At the r²SCAN+rVV10 level, SrPtBi (space group I4_1md) shows a resistivity times mean free path along worst axis of 33.7 ×10⁻¹⁶ Ω m². According to DFT (r2SCAN), Fe6NiP4 (space group P-6m2) has a resistivity times mean free path along worst axis of 45.8 ×10⁻¹⁶ Ω m². According to DFT (r2SCAN), SrCa2Ga2Si2 (space group Immm) has a resistivity times mean free path along worst axis of 194 ×10⁻¹⁶ Ω m². At the DFT (r2SCAN) level, RhPd4Pt3 (space group Pmm2) shows a resistivity times mean free path along worst axis of 10.1 ×10⁻¹⁶ Ω m² and a spin polarisation of current of 16 %.